Simulation summary

According to r²SCAN, the (211) facet of orthorhombic Al1 Ge3 Y2 (Pnma) has a work function of 3.79 eV.
According to r²SCAN, the (011) surface of Y3CBi (Cmcm) has a work function of 2.77 eV.
At the r²SCAN level, the (011) facet of orthorhombic Ga1 Se8 Ti2 V2 (Imm2) (outermost layer Ti, subsurface 3 Se) shows a work function of 4.00 eV.
According to r²SCAN, the (10-10) surface of Ca2Au6Sb (P-3m1) has a work function of 4.39 eV.
At the r²SCAN level, the (013) facet of orthorhombic Al2 Ba1 In1 Mg1 (Imm2) (outermost layer a half layer of Mg, subsurface Al) shows a work function of 3.44 eV.
At the r²SCAN level, the (310) facet of spinel LiTi2O4 shows a work function of 3.34 eV.
According to r²SCAN, the (100) facet of C15 HfMo2 has a work function of 3.79 eV.
At the r²SCAN level, the (001) facet of tetragonal B2 Fe2 Y1 (I4/mmm) (outermost layer B, subsurface 2 Fe) shows a work function of 5.47 eV.
At the r2SCAN+rVV10 level, the (001) surface of Sc4SbTe4 (C2/m) shows a work function of 4.35 eV.
At the r²SCAN level, the (0001) facet of rhombohedral Mo2 Ti2 V1 (R-3m) shows a work function of 3.59 eV.
According to r2SCAN+rVV10, the (111) facet of orthorhombic Ba5 P9 (Fdd2) (outermost layer Ba, subsurface P, P, P and Ba) has a work function of 2.70 eV.
At the r2SCAN+rVV10 level, the (101) facet of tetragonal Al1 Co1 Ga4 Ti1 (P4/mmm) (spin-unpolarized) shows a work function of 4.15 eV.
According to r²SCAN, the (103) facet of tetragonal Er2 Ir1 Ru1 (P4/mmm) has a work function of 3.63 eV.
According to GGA-PBEsol, the (013) facet of orthorhombic Nb1 Pt2 (Immm) has a work function of 4.88 eV.
At the r²SCAN level, the (100) facet of monoclinic Pd2 Si1 Zn1 (P21) shows a work function of 4.63 eV.
At the r²SCAN level, the (001) facet of orthorhombic Ir1 O4 Sr1 (Pbcm) (outermost layer O, subsurface IrO) shows a work function of 6.85 eV.
At the r²SCAN level, the (010) facet of orthorhombic Al12 Co1 Mn1 (Amm2) (outermost layer 4 Al, subsurface MnCoAl4) shows a work function of 4.06 eV.
At the r²SCAN level, the (10-11) surface of Nb2FeAl3 (P63/mmc) shows a work function of 4.25 eV.
At the HSE level, the (001) facet of tetragonal Ir1 Pt8 (I4/mmm) (5.8 Å thick film) shows a work function of 5.76 eV.
According to r2SCAN+rVV10, the (211) facet of cubic Ag1 Te3 (Im-3m) has a work function of 4.81 eV.